DFT results

Formula & Space group & System & Functional & Result \\
\hline
Ga3Al5O12 & R3 & temperature: 300 & Boltzmann equation in r2SCAN & directionally averaged lattice thermal conductivity κL at 300 K from the r2SCAN phonon BTE 13.89 W/m-K; lowest directional κL at 300 K (r2SCAN) 12.9 W/m-K; max-to-min anisotropy ratio of the phonon thermal conductivity at 300 K from r²SCAN BTE calculations 1.23; mean ratio of phonon line width to phonon frequency at 300 K (DFT-BTE, r2SCAN) 1.15 %; Wigner coherence term as a fraction of the total lattice thermal conductivity at 300 K (r2SCAN, Boltzmann transport) 5.28 % \\
MoO2S2W & #26 & temperature: 300 & Boltzmann equation in r2SCAN+rVV10 & directionally averaged lattice thermal conductivity κL at 300 K from the r2SCAN phonon BTE 62.83 W/m-K; smallest principal value of the lattice thermal conductivity tensor at 300 K from r²SCAN with van der Waals interactions 4.69 W/m-K; max-to-min anisotropy ratio of the phonon thermal conductivity at 300 K from r²SCAN BTE calculations 23.45; mean fractional phonon linewidth ⟨Γ/ω⟩ at T = 300 K from vdW-corrected r²SCAN 0.3 %; Wigner coherence term as a fraction of the total lattice thermal conductivity at 300 K (r2SCAN, Boltzmann transport) 0.00 % \\
O4PtSn & #12 & temperature: 300 & Boltzmann equation in r2SCAN & directionally averaged lattice thermal conductivity κL at 300 K from the r2SCAN phonon BTE 34.08 W/m-K; lowest directional κL at 300 K (r2SCAN) 12.01 W/m-K; lattice thermal conductivity anisotropy κ_max/κ_min at 300 K (r2SCAN) 5.7; mean relative phonon linewidth at 300 K (r2SCAN) 0.5 %; Wigner coherence term as a fraction of the total lattice thermal conductivity at 300 K (r2SCAN, Boltzmann transport) 0.00 % \\
Ge3P4 & #62 & temperature: 300 & Boltzmann equation in r2SCAN & directionally averaged lattice thermal conductivity κL at 300 K from the r2SCAN phonon BTE 20.53 W/m-K; lowest directional κL at 300 K (r2SCAN) 3.84 W/m-K; lattice thermal conductivity anisotropy κ_max/κ_min at 300 K (r2SCAN) 12.3; mean relative phonon linewidth at 300 K (r2SCAN) 0.3 %; Wigner coherence term as a fraction of the total lattice thermal conductivity at 300 K (r2SCAN, Boltzmann transport) 0.30 % \\